Calculated properties

At the r2SCAN+rVV10 level, Na2CrSbTe4 [P2/m] shows a centre of gravity of the occupied Te 5s states with respect to the top of the valence band of -11.12 eV, a number of electrons in occupied 5p states per Te atom of 4.7 and a centre of gravity of the occupied Te 5p states with respect to the top of the valence band of -2.59 eV.

At the r2SCAN+rVV10 level, BaAuAs2 [Cmcm] shows a bare Drude plasma energy of 4.74 eV, a minimum Drude plasma frequency over polarization directions of 1.75 eV, a ħω of the lowest plasmon of 11.68 eV, a total solar absorptance of an opaque surface of 48 %, a T_vis of a 10 nm film of 46 % and a hyperbolic bandwidth of 1.08 eV.

According to r2SCAN+rVV10 shifted to the HSE06 gap, BaSn2S5 [Pccn] has a refractive index in the long-wavelength limit of 2.51, an optical permittivity ε_opt of 6.30, a refractive index n (λ = 589 nm) of 2.72, a birefringence in the long-wavelength limit of 0.080, a birefringence at a wavelength of 589 nm of 0.115 and a direct absorption onset at α = 1 μm⁻¹ of 2.76 eV.

At the r2SCAN level, CdNpTiO6 [P-31c] shows a hole effective density of states (Nv) at room temperature of 1.9e+21 cm⁻³, a valence-band separation E_v1 − E_v2 within the VBM spin channel of 0.00 eV and an absolute energy difference between the majority- and minority-spin VBMs of 0.61 eV.

At the HSE06 level, the (010) surface of InGaAl3Sb5 [Cm] (6.6 Å film) shows a surface energy γ of 0.59 J/m2.

At the r2SCAN+rVV10 level, F-43m ZnTe(110) on Fm-3m SrO(100) shows an ideal work of separation (W_sep) of 0.410 J/m2, a closest atomic contact across the interface of 1.91 Å and a potential step due to the interface dipole of 1.65 eV.

At the r2SCAN level, FeNiIr [Imm2] shows an electronic density of states N(E_F) with SO coupling of 0.94 per eV per atom and an E_coh with spin-orbit coupling of 5.23 eV per atom.

At the r2SCAN+rVV10 level, a film of HfGe2(021) on LaLuO3(100) shows a closest atomic contact across the interface of 1.98 Å and a potential step due to the interface dipole of 1.45 eV.

At the PBEsol level, ScGa4AlN6 [P3m1] shows a calculated direct band gap of 2.245 eV.

At the r2SCAN level, an isolated Pd impurity in rock-salt titanium carbide [Fm-3m] (remark: it replaces Ti; with a chemical potential of -1.96 eV for the replaced atom) shows an E_sol relative to the pure solute element of 3.19 eV.

At the r2SCAN level, AgCdSb [F-43m] shows a net magnetization of 0.00 μB/atom.

At the r2SCAN+rVV10 level, amorphous Ta58Bi25Zn9Al8 oxide (remark: a learned potential made the glass; this method failed its lab check; its conductivities tend to be low) shows a k_AF (T = 300 K) of 0.658 W m-1 K-1 and a thermal diffusivity α at room temperature of 0.292 mm²/s.